Simulation summary

Task: estimate the GGA-PBEsol result for YZrAs2 in C2/m, #12.
Answer: unit cell volume 171.8 Å³, number of atoms in the cell 8 and volume per atom 21.48 Å³

Task: estimate the CAM-B3LYP result for CsCdCl2Br in P4/mmm, #123.
Answer: unit cell volume (Z = 1) 157.0 Å³

Task: estimate the GGA-PBE result for Sm2ZrN3 in P-3m1, #164.
Answer: unit cell volume 87.66 Å³ and number of formula units Z 1

Task: estimate the r2SCAN+rVV10 result for Ag3RhCl8 in C222, #21.
Answer: unit cell volume (24 atoms) 566.2 Å³ and volume per atom 23.59 Å³

Task: estimate the r2SCAN+U result for KLaBiFeO6 in C2/c, #15.
Answer: unit cell volume 532.8 Å³ and number of formula units Z 4

Task: estimate the PET-MAD-S 1.6 (machine-learned potential) result for BaW3Se3 in P6_3/m, #176.
Answer: unit cell volume (14 atoms) 319.6 Å³

Q: What does MACE-MPA-0 (machine-learned potential) give for In4PSb2As in Pm, #6?
A: The unit cell volume is 254.2 Å³, the number of formula units Z is 1 and the volume per atom is 31.78 Å³.

Q: What does r2SCAN+U give for CaSc2O4 in Fd-3m, #227?
A: The unit cell volume is 745.4 Å³, the number of atoms in the cell is 56 and the volume per atom is 13.31 Å³.